Simulation summary

CoIr5 in P4/mmm by PBEsol+DMFT => electronic heat capacity coefficient γ 27.012 mJ/(mol K²)
Co8C3N in C2/m by PBEsol+DMFT => electronic heat capacity coefficient γ 37.49 mJ/(mol K²)
HfGeO4 (hafnium germanate) in Cmmm by PET-OMAD-S (machine-learned potential) => lowest optical phonon at the zone centre (negative if imaginary) 113.8 cm⁻¹, mean linear thermal expansion coefficient at 300 K 3.791 10⁻⁶/K, mean Grüneisen parameter at 300 K 0.871, heat capacity at constant pressure at 300 K 113.22 J/(mol K), entropy at 298.15 K 110.88 J/(mol K)
antiperovskite La3AlN in Pm-3m, at: R by r2SCAN, harmonic, at constant volume => harmonic heat capacity at 298 K by r2SCAN 118.0 J/(mol K)
Ca6GeSi2 in Immm by r²SCAN => energy above hull 117 meV/atom, cohesive energy 3.34 eV/atom, states at Fermi level 0.16 per eV per atom, unenhanced Sommerfeld coefficient 3.33 mJ/(mol K²), density 2.40 g/cm³
RuMn in Pnma by r²SCAN => energy above hull 49 meV/atom, cohesive energy 4.84 eV/atom, states at Fermi level 0.95 per eV per atom, unenhanced Sommerfeld coefficient 4.50 mJ/(mol K²), density 9.62 g/cm³
RhPdBaO6 in P312 by r²SCAN => isochoric heat capacity (50 K) 35.1 J/(mol K), isochoric heat capacity (100 K) 73.8 J/(mol K), isochoric heat capacity (200 K) 135.9 J/(mol K), isochoric heat capacity (298 K) 171.9 J/(mol K), isochoric heat capacity (600 K) 208.8 J/(mol K), isochoric heat capacity (1000 K) 218.7 J/(mol K)
YCoNiGe2 in I-4m2 by r²SCAN => energy above hull 0.0 meV/atom, cohesive energy 4.91 eV/atom, states at Fermi level 0.40 per eV per atom, unenhanced Sommerfeld coefficient 4.70 mJ/(mol K²), density 7.34 g/cm³
Ni2PdCo5 in R3m by PBEsol+DMFT => electronic heat capacity coefficient γ 130.80 mJ/(mol K²)
Cu2ScAlO4 in P3 by PET-MAD, harmonic, at constant volume, on a structure that the potential relaxed and DFT didn't => harmonic heat capacity at 298 K by a learned potential 149.6 J/(mol K)
delafossite CoPdO2 in R-3m by r2SCAN+U => volume at 300 K 10.36 Å³/atom, density at 300 K 7.91 g/cm³, static bulk modulus 220 GPa, bulk modulus at 0 K 213 GPa, bulk modulus at 300 K 211 GPa, heat capacity at constant pressure at 300 K 70.8 J/(mol K) [observed: bulk modulus 224 GPa (delafossite, 3rd-order Birch-Murnaghan fit, high-pressure XRD)]
Ga6VY2 in P-3m1 by r²SCAN => energy above hull 99 meV/atom, cohesive energy 3.85 eV/atom, states at Fermi level 0.35 per eV per atom, unenhanced Sommerfeld coefficient 7.38 mJ/(mol K²), density 6.41 g/cm³
MgZn3O4 in Cm by r²SCAN => volume at 300 K 11.91 Å³/atom, density at 300 K 4.96 g/cm³, static bulk modulus 143 GPa, bulk modulus at 0 K 139 GPa, bulk modulus at 300 K 139 GPa, heat capacity at constant pressure at 300 K 156.8 J/(mol K)
YLaSi in I4/mmm by r²SCAN => energy above hull 35 meV/atom, cohesive energy 4.86 eV/atom, states at Fermi level 0.64 per eV per atom, unenhanced Sommerfeld coefficient 4.53 mJ/(mol K²), density 5.00 g/cm³
Cu6SrGe2 in P4/mmm by r²SCAN => energy above hull 52 meV/atom, cohesive energy 3.83 eV/atom, states at Fermi level 0.29 per eV per atom, unenhanced Sommerfeld coefficient 6.21 mJ/(mol K²), density 7.36 g/cm³
Bi2Au6Sr in Immm by r²SCAN => energy above hull 105 meV/atom, cohesive energy 3.21 eV/atom, states at Fermi level 0.37 per eV per atom, unenhanced Sommerfeld coefficient 7.83 mJ/(mol K²), density 12.91 g/cm³, formation energy with spin-orbit coupling -0.179 eV/atom
Ga4BaO7 in Pmn2_1 by r²SCAN => vibrational entropy (50 K) 31 J/(mol K), vibrational entropy (100 K) 86 J/(mol K), vibrational entropy (200 K) 188 J/(mol K), vibrational entropy (298 K) 270 J/(mol K), vibrational entropy (600 K) 448 J/(mol K), vibrational entropy (1000 K) 593 J/(mol K)
IrCoMg2La6 in I4/m by r²SCAN => energy above hull 96 meV/atom, cohesive energy 4.08 eV/atom, states at Fermi level 1.04 per eV per atom, unenhanced Sommerfeld coefficient 24.4 mJ/(mol K²), density 5.63 g/cm³, formation energy with spin-orbit coupling -0.192 eV/atom
TiHfN2 in I4_1/amd by r²SCAN => isochoric heat capacity (50 K) 10.8 J/(mol K), isochoric heat capacity (100 K) 32.4 J/(mol K), isochoric heat capacity (200 K) 61.2 J/(mol K), isochoric heat capacity (298 K) 77.2 J/(mol K), isochoric heat capacity (600 K) 92.8 J/(mol K), isochoric heat capacity (1000 K) 97.2 J/(mol K)
Zn2Y5Te2 in Cmce by r2SCAN+rVV10 => energy above hull 6 meV/atom, cohesive energy 4.23 eV/atom, states at Fermi level 0.63 per eV per atom, unenhanced Sommerfeld coefficient 13.32 mJ/(mol K²), density 5.80 g/cm³, formation energy with spin-orbit coupling -0.886 eV/atom
Pt2FeV in P4/mmm by PBEsol+DMFT => electronic heat capacity coefficient γ 26.312 mJ/(mol K²)
SrFe2Se6 in P-31m, at 1.5 GPa by PBEsol+DMFT (remark: doubtful: the cells may differ in a second way, such as a distortion that only some of them made, so their differences needn't come from the stated change) => electronic heat capacity coefficient γ 33.039 mJ/(mol K²)
TaHfSe4 in P2/m by r2SCAN+rVV10 => energy above hull 52 meV/atom, cohesive energy 5.50 eV/atom, states at Fermi level 0.34 per eV per atom, unenhanced Sommerfeld coefficient 4.80 mJ/(mol K²), density 7.77 g/cm³, formation energy with spin-orbit coupling -1.188 eV/atom
Rh2Si in Pnma by r²SCAN => energy above hull 0.0 meV/atom, cohesive energy 5.93 eV/atom, states at Fermi level 0.75 per eV per atom, unenhanced Sommerfeld coefficient 5.28 mJ/(mol K²), density 9.86 g/cm³ [observed: density 9.9 g/cm³ (α-Co2Si type)]